Calculated properties

RhAu₂Zn₄ (space group I4/mmm, no. 139) was studied in PBEsol+DMFT, where its electronic heat capacity coefficient γ equals 5.278 mJ/(mol K²).
Within PBEsol+DMFT, Fe7Cu (space group Fm-3m) is found to have an electronic heat capacity coefficient γ of 246.00 mJ/(mol K²).
Ni₆GaAl₅ (space group Cmmm, no. 65) was studied in PBEsol+DMFT, where its electronic heat capacity coefficient γ equals 12.62 mJ/(mol K²).
Within PBEsol+DMFT, Hf2VPt (space group P4/mmm) is found to have an electronic heat capacity coefficient γ of 17.528 mJ/(mol K²).
Within PBEsol+DMFT, ZrNbTiN₃ (space group P6₃22, no. 182) is found to have an electronic heat capacity coefficient γ of 9.444 mJ/(mol K²).
Fe₂NiAl₃ (space group P4/mmm, no. 123) was studied in PBEsol+DMFT, where its electronic heat capacity coefficient γ equals 25.452 mJ/(mol K²).
Within PBEsol+DMFT, the (001) face of chromium tetraphosphide (CrP₄) (space group C2/c, no. 15) (5.3 Å thick film) is found to have an electronic heat capacity coefficient γ of 8.915 mJ/(mol K²).
Hf₃MoRu₂ (space group P4/mmm, no. 123) was studied in PBEsol+DMFT, where its electronic heat capacity coefficient γ equals 10.464 mJ/(mol K²).
Co₂Ag₂Cu₃ (space group R3m, no. 160) (at 3 gigapascals) was studied in PBEsol+DMFT, where its electronic heat capacity coefficient γ equals 84.91 mJ/(mol K²).
V₈W (space group I4/mmm, no. 139) was studied in PBEsol+DMFT, where its electronic heat capacity coefficient γ equals 40.770 mJ/(mol K²).
Within PBEsol+DMFT, Ru₂Al₃ (space group I4/mmm, no. 139) (uniaxially strained by +1% along [100]) is found to have an electronic heat capacity coefficient γ of 3.075 mJ/(mol K²).
Ti₂TaNbC₄ (space group P4mm, no. 99) was studied in PBEsol+DMFT, where its electronic heat capacity coefficient γ equals 5.368 mJ/(mol K²).
Within PBEsol+DMFT, the (101̄0) face of MgZn2-type TiZn₂ (8.6 Å thick film) is found to have an electronic heat capacity coefficient γ of 21.522 mJ/(mol K²).
Within PBEsol+DMFT, the (100) surface of LaRhPtAl2 (space group P4/nmm) (4.3 Å film) is found to have an electronic heat capacity coefficient γ of 6.610 mJ/(mol K²).
Within PBEsol+DMFT, Hf3TiGa4Sb4 (space group I4mm) is found to have an electronic heat capacity coefficient γ of 25.51 mJ/(mol K²).
Within PBEsol+DMFT, MnGe4 (space group Fmmm) is found to have an electronic heat capacity coefficient γ of 21.645 mJ/(mol K²).
Within PBEsol+DMFT, YNiGe2 (space group Cmcm) is found to have an electronic heat capacity coefficient γ of 4.396 mJ/(mol K²).
Ti2ZnN (space group P63/mmc) was studied in PBEsol+DMFT, where its electronic heat capacity coefficient γ equals 5.240 mJ/(mol K²).
Hf₂Ir₂Co₂InGa (space group P4̄m2, no. 115) (P4̄m2 chemical order, 100% hetero-pairs) was studied in PBEsol+DMFT, where its electronic heat capacity coefficient γ equals 43.504 mJ/(mol K²).
PdNi₂Al (space group P4/mmm, no. 123) (at 2.5 gigapascals) was studied in PBEsol+DMFT, where its electronic heat capacity coefficient γ equals 21.384 mJ/(mol K²).
Within PBEsol+DMFT, SrCuTeO₆ (space group P3̄1c, no. 163) ((0001)-plane biaxial strain: +2.4%) is found to have an electronic heat capacity coefficient γ of 12.654 mJ/(mol K²).
Mo₃Au₅ (space group Cmmm, no. 65) (at 6 gigapascals) was studied in PBEsol+DMFT, where its electronic heat capacity coefficient γ equals 28.008 mJ/(mol K²).
Nb₄TiC₃ (space group P6₃/mmc, no. 194) (at 4 gigapascals) was studied in PBEsol+DMFT, where its electronic heat capacity coefficient γ equals 17.688 mJ/(mol K²).
TiIr₂Ga (space group I4/mmm, no. 139) (uniaxially strained by -3% along [001]) was studied in PBEsol+DMFT, where its electronic heat capacity coefficient γ equals 2.428 mJ/(mol K²).